Computed values

La4Sr (#139) by DFT-r2SCAN → shear modulus of elasticity 13.1 GPa, Young's modulus of elasticity 32.4 GPa, Poisson's ratio ν 0.24, crystal density 5.10 g/cm^3, inverse volume compressibility 20.4 GPa, A_U 1.1
Ni by DFT-r2SCAN → shear modulus of elasticity 110 GPa, Young's modulus of elasticity 282 GPa, Poisson's ratio ν 0.29, crystal density 9.27 g/cm^3, inverse volume compressibility 220 GPa, A_U 0.70; vs measured: shear modulus = 80 GPa, Young's modulus = 199.5 GPa (293 K, unmagnetised, soft), Poisson's ratio = 0.31 (293 K), density = 8.9 g/cm³ (fibre), bulk modulus = 177 GPa (298 K)
P2O5 (#150) by DFT-r2SCAN → shear modulus of elasticity 102 GPa, Young's modulus of elasticity 246 GPa; vs measured: P2O5 (amorphous): shear modulus = 12.1 GPa, Young's modulus = 31.3 GPa (293 K)
InZnRhTi (#216) by DFT-r2SCAN → shear modulus of elasticity 19.5 GPa, Young's modulus of elasticity 56.1 GPa, Poisson's ratio ν 0.44, crystal density 8.69 g/cm^3, inverse volume compressibility 150 GPa, A_U 41
Mn6TeO12 (#148) by DFT-r2SCAN → shear modulus of elasticity 83 GPa, Young's modulus of elasticity 216 GPa
Ga2Mg2SeS4 (#164) by r²SCAN+rVV10 → shear modulus of elasticity 27 GPa, Young's modulus of elasticity 67 GPa
SnIn15MgK15O32 (#8) by DFT-r2SCAN → shear modulus of elasticity 51 GPa, Young's modulus of elasticity 130 GPa
Pt6VSc (#123) by DFT-r2SCAN → shear modulus of elasticity 106 GPa, Young's modulus of elasticity 277 GPa, Poisson's ratio ν 0.30, crystal density 17.2 g/cm^3, inverse volume compressibility 236 GPa, A_U 0.28
Mn4Co8Ga3As (R-3m) by DFT-r2SCAN → shear modulus of elasticity 103 GPa, Young's modulus of elasticity 263 GPa
Be2B6O11 (#2) by DFT-r2SCAN → shear modulus of elasticity 170 GPa, Young's modulus of elasticity 419 GPa
PtSr (#194) by DFT-r2SCAN → shear modulus of elasticity 26.4 GPa, Young's modulus of elasticity 69.5 GPa, Poisson's ratio ν 0.31, crystal density 8.53 g/cm^3, inverse volume compressibility 60.3 GPa, A_U 0.21
CuMn2P2O8 (#2) by r²SCAN+U → shear modulus of elasticity 35.4 GPa, Young's modulus of elasticity 93.6 GPa, Poisson's ratio ν 0.32, crystal density 3.93 g/cm^3, inverse volume compressibility 82.3 GPa, A_U 1.2
Ti5Zr (#189) by DFT-r2SCAN → shear modulus of elasticity 44.0 GPa, Young's modulus of elasticity 117 GPa, Poisson's ratio ν 0.33, crystal density 4.99 g/cm^3, inverse volume compressibility 111 GPa, A_U 0.11
GaO (#71) by DFT-r2SCAN → shear modulus of elasticity 55.5 GPa, Young's modulus of elasticity 143 GPa, Poisson's ratio ν 0.29, crystal density 5.32 g/cm^3, inverse volume compressibility 108 GPa, A_U 2.3
Cd3Se2S (#36) by r²SCAN+rVV10 → shear modulus of elasticity 15 GPa, Young's modulus of elasticity 40 GPa
Ba3YRhO6 (R-3c) by DFT-r2SCAN → shear modulus of elasticity 54.5 GPa, Young's modulus of elasticity 140 GPa, Poisson's ratio ν 0.29, crystal density 6.57 g/cm^3, inverse volume compressibility 109 GPa, A_U 0.25